With r2SCAN with HSE06 band edges, we obtain for AgMoO<sub>2</sub>(PO<sub>4</sub>) (space group No. 14) an n-type doping limit below the CBM of 0.84 eV.